Task: estimate the vdW-DF2 result for Re₃Se₄Te₂ in P3̄m1.
Answer: cell volume V (9 atoms) 234.5 Å³

Task: estimate the rev-vdW-DF2 result for mercury(II) cyanamide (HgCN₂) in P2₁/c.
Answer: cell volume V (16 atoms) 248.1 Å³ and volume per atom 15.50 Å³

Task: estimate the LDA result for MgSn₅S₆ in P4mm.
Answer: unit-cell volume (12 atoms) 280.5 Å³

Q: What does PBEsol give for Li13Ge5 in P-3m1?
A: The volume of the unit cell is 262.7 Å³, the number of formula units Z is 1 and the volume per atom is 14.59 Å³.

Q: What does PET-OMAD-S (machine-learned potential) give for B₃AlP₂Sb₂ in Amm2?
A: The volume of the unit cell (16 atoms) is 264.9 Å³ and the volume per atom is 16.55 Å³.

Task: estimate the r²SCAN result for MnSr₂N₂O₈ in C2/m.
Answer: unit-cell volume 348.2 Å³ and number of formula units Z 2

Task: estimate the r²SCAN result for CmPd₂ in Fd3̄m (remark: not the ground state).
Answer: unit-cell volume 456.9 Å³ and number of atoms in the cell 24

Q: What does r²SCAN+D4 give for AlZrNi₂ in Fm3̄m?
A: The unit cell volume is 223.7 Å³ and the number of atoms in the cell is 16.

Task: estimate the MACE-MPA-0+D3(BJ) (machine-learned potential) result for KBaHgSb in P-43m.
Answer: cell volume (Z = 4) 556.7 Å³

Q: What does PBE give for ZnCaTe₂ in R3̄m?
A: The volume of the conventional unit cell (hexagonal axes, Z = 3) is 341.3 Å³ and the volume per atom is 28.44 Å³.

Task: estimate the HSE06 result for hydrogen hexacyanocobaltate(III) (CoC₆N₆H₃) in P3̄1m.
Answer: cell volume (16 atoms) 203.0 Å³

Q: What does r²SCAN+D4 give for cadmium hydroxide (Cd(OH)₂) in Cmc2₁?
A: The volume of the unit cell (Z = 4) is 192.0 Å³.

Q: What does HSE06 give for SiB₂S₃ in Im3̄?
A: The volume of the unit cell (Z = 12) is 1549 Å³ and the volume per atom is 21.52 Å³.

Task: estimate the PET-OMat-S (machine-learned potential) result for Rb2SrPbBr6 in P21/c.
Answer: unit cell volume (Z = 2) 800.3 Å³ and volume per atom 40.02 Å³

Q: What does PBEsol give for bismuth disulfide (BiS₂) in C2/m?
A: The unit-cell volume (24 atoms) is 554.8 Å³.

Task: estimate the B1WC result for SnHgLi₂S₂Se₂ in Fmm2.
Answer: unit cell volume (Z = 4) 760.3 Å³

Task: estimate the PBEsol+U result for PdIr₃La₂Si₄ in P4̄m2.
Answer: unit cell volume 174.9 Å³ and number of atoms in the cell 10

Task: estimate the r²SCAN result for Zn₄Pt₄La₃ in Immm.
Answer: unit cell volume (22 atoms) 449.0 Å³

Task: estimate the PET-OMat-S+D3(BJ) (machine-learned potential) result for Ga₃Al₂N₃As₂ in C2.
Answer: unit cell volume (20 atoms) 294.2 Å³ and volume per atom 14.71 Å³

Q: What does SCAN give for rock-salt indium nitride in Fm3̄m?
A: The conventional cell volume is 100.0 Å³ and the number of atoms in the cell is 8.

Task: estimate the PBEsol result for Cd₃SeS₂ in Imm2.
Answer: unit cell volume (Z = 2) 309.4 Å³

Task: estimate the r²SCAN result for BiKGeO₄ in P2₁/m.
Answer: volume of the unit cell 250.2 Å³, number of formula units Z 2 and volume per atom 17.87 Å³

Q: What does r²SCAN give for monoclinic AlGaO₃ in C2/m?
A: The cell volume (Z = 4) is 196.8 Å³.

Q: What does r²SCAN give for Ru₂CaS₅O in Cm?
A: The cell volume (18 atoms) is 300.2 Å³.